Calculated properties

r2SCAN+rVV10 with HSE06 band edges predicts that a Ga interstitial in defect chalcopyrite zinc gallium telluride (in the growth that favours it most) has a formation energy with Fermi level at valence band top (charge +2) of 0.61 eV, a formation energy with Fermi level at valence band top (charge +1) of 1.08 eV and a formation energy with Fermi level at valence band top (charge -1) of 4.20 eV.